Calculations on KAgSc2V4O14 (P21) with hybrid DFT (HSE06) yield a magnetic moment of 0.00 μB/formula unit.
Calculations on PtPdCo4 (R-3m) with WC (remark: another spin order may be lower) yield a magnetic moment of 8.12 μB/formula unit.
Calculations on FeNiBe3 (Cmcm) with DFT (r2SCAN) yield a total spin moment of 0.00 μB per formula unit.
With r²SCAN+rVV10, we obtain for Cs4CuP2 (R-3m) a net magnetic moment of 1.00 μB/formula unit.
Calculations on Ac3BiS3 (P213) with r²SCAN+rVV10 yield a total magnetic moment per formula unit of 0.00 μB.
With r²SCAN+rVV10, we obtain for Ge5SbTe7 (Cm) a net moment of 0.00 μB/formula unit.
Calculations on AlGeAs (R3m) with DFT (r2SCAN) yield a total magnetic moment of 0.00 μB/formula unit.
With PBE0, we obtain for Ba3LaH8 (Pm-3m) a net magnetic moment of 0.00 μB/formula unit.
With DFT (r2SCAN), we obtain for RhPdBe2 (Fm-3m) a net moment per formula unit of 0.00 μB.
With r²SCAN+U, we obtain for Rb2CaNiF6 (Fm-3m) a total spin moment of 0.00 μB per formula unit.
Calculations on Cu2MnGeSe3Te (Cm) with DFT (r2SCAN) (remark: another spin order may be lower) yield a total magnetic moment of 5.00 μB/formula unit.
With DFT (r2SCAN), we obtain for Fe4Co3Al (Im-3m) a total spin moment per formula unit of 16.94 μB.
Calculations on CaTh2As3 (Immm) with DFT (r2SCAN) yield a total magnetic moment of 0.00 μB per formula unit.
With DFT (r2SCAN), we obtain for CrCo5Ga4 (P4/mmm) a magnetic moment of 4.35 μB/formula unit.
With hybrid DFT (HSE06), we obtain for rock-salt AlN a total magnetic moment per formula unit of 0.00 μB.
With DFT (r2SCAN), we obtain for Zr8C3O2 (C2/m) a total spin moment of 0.00 μB per formula unit.
With DFT (r2SCAN), we obtain for LiBaSrIrO6 (P4/nmm) (remark: the magnetic order is undecided) a net moment m per formula unit of 0.00 μ_B.
With DFT (r2SCAN), we obtain for Ta2Mn3Ge (P63/mmc) a magnetic moment per formula unit of 0.00 μB.
Calculations on VNi2Sb3 (Cmcm) with r²SCAN+rVV10 yield a total spin moment of 0.00 μB per formula unit.
With DFT (r2SCAN), we obtain for K2VSeO5F (P21/c) a total spin moment of 0.00 μB per formula unit.
With TM, we obtain for D019 MoCo3 (P63/mmc) (remark: other calculations of this phase find no net moment) a total magnetic moment of 1.20 μB per formula unit.
Calculations on (C4H4N2)(C2Br4) (P-1) with r²SCAN+rVV10 yield a total magnetic moment per formula unit of 0.00 μB.
Calculations on LiTaF6 (R-3) with r²SCAN+D4 yield a total magnetic moment of 0.00 μB per formula unit.
With PBE+U, we obtain for Rb2Fe2ZnO4 (C2/c) a net magnetic moment of 0.00 μB/formula unit.